DFT results

Within r2SCAN with HSE06 band edges, oxygen-site chlorine (ClO) in triclinic B₂Mg₂O₅ (lattice site 2i, frac. coords [0.27, 0.72, 0.51]) is found to have a ZPL position for hole capture by a center of charge -1 of 4.31 eV, a relaxation energy for hole capture in charge state -1 of 2.41 eV, an average vibrational quantum for hole capture by a center of charge -1 of 90 meV, a Huang–Rhys factor S (lower bound, hole capture, q = -1) of 26.7, a classical barrier height Eb for nonradiative h⁺ capture at q = -1 of 0.38 eV and a free-to-bound emission peak (radiative hole capture, initial q = -1) of 1.91 eV.

Within r2SCAN with HSE06 band edges, the aluminum vacancy (VAl) in AgAlCd₂S₄ (I4̄2m) (remark: further charges may be stable) is found to have a zero-phonon transition energy for electron capture by the q = 0 defect of 1.25 eV, a lattice relaxation energy for electron capture by the 0 charge state of 0.21 eV, an average phonon energy for electron capture in charge state 0 of 26 meV, a lower bound to the Huang-Rhys S factor for electron capture at a centre in charge state 0 of 8.1, a classical electron capture barrier ΔEb (initial charge 0) of 1.26 eV and an emission peak energy for radiative electron capture in charge state 0 of 1.04 eV.

O vacancy in C9H8O4S (P-1) (site 2i at 0.24 0.61 0.89) was studied in r2SCAN+rVV10 with HSE06 band edges, where its ZPL position for hole capture by a center of charge -1 equals 3.02 eV, its relaxation energy for hole capture in charge state -1 equals 0.39 eV, its average vibrational quantum for hole capture by a center of charge -1 equals 140 meV, its classical barrier height Eb for nonradiative h⁺ capture at q = -1 equals 4.40 eV, its free-to-bound emission peak (radiative hole capture, initial q = -1) equals 2.63 eV and its full width at half maximum of the emission band at 300 K for hole capture at charge -1 equals 0.55 eV.

Within r2SCAN with HSE06 band edges, Zr on Y's site in Y2OS2 (P21/c) (site 4e at 0.08 0.14 0.32) (remark: further charges may be stable) is found to have a ZPL position for hole capture by a center of charge 0 of 2.77 eV, a relaxation energy for hole capture in charge state 0 of 0.52 eV, an average vibrational quantum for hole capture by a center of charge 0 of 50 meV, a Huang–Rhys factor S (lower bound, hole capture, q = 0) of 10.5, a classical barrier height Eb for nonradiative h⁺ capture at q = 0 of 2.44 eV and a free-to-bound emission peak (radiative hole capture, initial q = 0) of 2.25 eV.